Within r²SCAN+rVV10, TlSrPO4 (P21/m) is found to have a Bader partial charge averaged over Tl sites of 0.80 e, a Bader partial charge averaged over Sr sites of 1.66 e, a Bader partial charge averaged over P sites of 3.83 e and a Bader partial charge averaged over O sites of -1.57 e.
Within r2SCAN meta-GGA, Ag3PO4 (No. 31) is found to have an EFG tensor eigenvalue Vzz for P of -0.60 ×10²¹ V/m² and an asymmetry parameter of the electric field gradient at P of 0.29.
Li2CdIrF8 (No. 65) was studied in r²SCAN shifted to the HSE06 gap, where its refractive index extrapolated to infinite wavelength equals 1.59, its high-frequency dielectric constant ε∞ equals 2.53, its refractive index n (λ = 589 nm) equals 1.61, its Δn(λ → ∞) equals 0.087, its birefringence value (Δn) at λ = 589 nm equals 0.099 and its photon energy hν at the 1 per micron onset of direct absorption equals 4.64 eV.
GdVO4(110) (I41/amd) on top of SiO2(001) (P41212) was studied in r²SCAN+rVV10 with HSE06 band edges (remark: 4f levels left out), where its barrier height for holes going from GdVO4 to SiO2 equals -0.19 eV and its barrier height for electrons going from SiO2 to GdVO4 equals -3.28 eV.
Within r²SCAN+SOC, Rb3AcV2O8 (P-3m1) is found to have a spin-orbit-induced spin splitting in the valence band of 0.00 meV, a k-linear spin-splitting coefficient of the valence band of 0.00 eV Å, a conduction-band spin splitting of 0.00 meV and a conduction band spin splitting parameter αc of 0.00 eV Å.
Within TASK, B6Sb5P (No. 157) (+3% [11-20]/[0001] shear strain) is found to have a calculated band gap of 1.07 eV.
Within revTPSS, D8₈ Mn5Si3 is found to have an enthalpy of formation of -0.44 eV per atom. Measurements on it find a formation enthalpy of -0.26 eV/atom (D88, 298 K).
Within DFT-LDA, Ta2NiAs (No. 11) ((100)-plane biaxial strain: +2%) is found to have an average DOS within approximately ±0.2 eV of the Fermi level of 0.549 states/eV per atom.
Si replacing O in cubic Dy2O3 was studied in HSE06 hybrid DFT (remark: 4f levels left out), where its transition level (4+/3+) above Ev equals 3.30 eV, its transition level (4+/3+) below Ec equals 2.18 eV, its transition level (0/2-) above Ev equals 4.83 eV and its transition level (0/2-) below Ec equals 0.66 eV.
Within revTPSS, β1-Ni3Si is found to have a G_iso of 124 GPa, an isotropic Young's modulus of 320 GPa, a ν_iso of 0.289, a C11 of 365 GPa, a C12 of 196 GPa and a C13 of 196 GPa. In the lab, it shows a Young's modulus of 139.3 GPa.
Within HSE06 hybrid DFT, Nb3Rh (Pm-3n) (remark: doubtful: it includes the strain energy of another functional's geometry) is found to have an enthalpy of formation of -0.41 eV per atom.
Within DD-RSH-CAM, a Bi interstitial in Bi2Mg4O9 (No. 165) (remark: further charges may be stable) is found to have a transition level (4+/3+) above Ev of 1.39 eV, a transition level (4+/3+) below Ec of 2.61 eV, a triple donor level (3+/2+) above Ev of 2.50 eV and a triple donor level (3+/2+) below Ec of 1.51 eV.
Within r²SCAN+rVV10 with HSE06 band edges, Cu replacing Mg in anti-La2O3-type Mg3Sb2 (defect at 2d (1/3, 2/3, 0.37), optimal synthesis conditions for its formation) is found to have a formation energy ΔEf with the Fermi level at the center of the bandgap of 0.61 eV.
A random alloy of Fe0.25Mn0.75Al6 (Cmcm) was studied in r2SCAN meta-GGA, where its mixing energy per atom (ΔE_mix) equals -1.6 meV/atom, its interaction parameter Ω equals -0.061 eV per shared site, its net spin moment ms equals 0.00 μ_B/atom, its ρ equals 3.43 g/cm3 and its volume in excess of the Vegard's law prediction equals -0.3 %.
Within r²SCAN+SOC, As2Te2S (No. 166) (remark: The undoped crystal's own electrons and holes change the coefficient by 10 μV/K or more up to 10¹⁸ per cm³ at 600 K and up to 10¹⁹ at 900 K, and the second set's often at heavier doping and lower temperature too. Those values hang on the gap, and on giving electrons and holes the same relaxation time. r2SCAN usually makes a gap too narrow. HSE06 gives these bands a gap of 0.81 eV) is found to have a 600 K conductivity-to-relaxation-time ratio (undoped) of 0.025 ×10¹⁸ per Ω m s and a 900 K conductivity-to-relaxation-time ratio (undoped) of 0.35 ×10¹⁸ per Ω m s.
Ca2YCu4Ge4 (No. 71) was studied in r2SCAN meta-GGA, where its average Bader volume of Ca equals 12.7 Å^3, its average Bader volume of Y equals 15.9 Å^3, its average Bader volume of Cu equals 15.5 Å^3 and its average Bader volume of Ge equals 23.1 Å^3.
Zn2GeS4 (No. 82) was studied in r²SCAN+rVV10, where its ρ equals 3.88 g/cm3, its decomposition energy (negative if stable) equals 10 meV/atom and its atomization energy per atom equals 3.54 eV per atom.
Within r2SCAN meta-GGA, SnSi2 (I41/amd) (+1.6% biaxial strain in the (110) plane) is found to have a strain perpendicular to the (110) plane of -1.297 %.
Within r2SCAN meta-GGA, Ca3Rh4Al12 (No. 194) is found to have a plasma frequency ωp of 2.20 eV, a √⟨v_F²⟩ of 3.51 ×10⁵ m/s, a product of resistivity and mean free path of 39.4 ×10⁻¹⁶ Ω m², a minimum plasma frequency of 1.63 eV, a largest principal plasma frequency of 2.44 eV and a resistivity × MFP along the best axis of 33.6 ×10⁻¹⁶ Ω m².
Within r2SCAN meta-GGA, La2Ni2In3 (No. 12) is found to have a stiffness coefficient c11 of 95.2 GPa, a stiffness coefficient c12 of 60.1 GPa, a stiffness coefficient c13 of 59.7 GPa, a stiffness coefficient c22 of 106 GPa, a stiffness coefficient c23 of 67.3 GPa and a stiffness coefficient c33 of 97.3 GPa.
BaZnP2O7 (No. 2) was studied in r2SCAN meta-GGA, where its ΔE_hull equals 0.0 meV/atom, its atomization energy per atom equals 5.37 eV per atom and its ρ equals 4.34 g/cm3.
CrTa2Te6 (C2/m) was studied in r²SCAN+rVV10, where its magnitude of ms(Cr) with SOC equals 3.01 Bohr magnetons.
ordered Mg0.75Zn0.25O (No. 47) was studied in BLYP+D3, where its calculated minimum vertical band gap equals 3.565 eV.
Within r²SCAN+rVV10, C4H5BrClN3 (No. 2) ((001)-plane biaxial strain: +4.5%) is found to have a strain energy of 2.628 meV/atom and a mean in-plane stress (negative in compression) of 0.633 GPa.
BeO(11-20) (P63mc) covered by Nb4O5(100) (P42/nmc) was studied in r²SCAN+rVV10 (remark: this method failed a lab check: work of separation), where its ideal work of separation (W_sep) equals 1.56 J m-2.
Co3Pa(BO3)4 (No. 5) was studied in r²SCAN+U, where its ΔE to next VB (same spin) equals 0.00 eV.
Within HSE06 hybrid DFT, K6V3Cl14 (No. 143) is found to have a maximum magnitude of the atomic-sphere moment μ(V) of 2.55 Bohr magnetons.
C22H10Br2F4 (No. 2) was studied in r²SCAN+rVV10, where its ΔE_hull equals 241 meV/atom, its atomization energy per atom equals 5.42 eV per atom and its ρ equals 2.01 g/cm3.
Within DFT (PBEsol), the (010) surface of SrCa5O6 (C2/m) (5.1 Å film) is found to have a calculated band gap of 1.36 eV.
Within r²SCAN+rVV10, with independent particles, Ba6P3O (No. 36) is found to have an imaginary part of the film's refractive index at 248 nm of 1.40 and a refractive index n of the film at 248 nm of 1.95.
Within HSE06 hybrid DFT, an oxygen divacancy in cassiterite (SnO2) is found to have a binding energy of the complex ((V_O-V_O)•• from V_O• + V_O•, positive = bound) of 1.60 eV.
V2CrIr2CuAl2 (No. 115) was studied in r2SCAN meta-GGA, where its magnitude of CQ(Cr) equals 2.03 MHz, its frequency of the uppermost Cr NQR line equals 1.02 MHz, its EFG tensor eigenvalue Vzz for Cu equals 0.02 ×10²¹ V/m², its EFG tensor eigenvalue Vzz for Al equals -0.94 ×10²¹ V/m², its asymmetry parameter of the electric field gradient at Al equals 0.67 and its magnitude of CQ(Al) equals 3.33 MHz.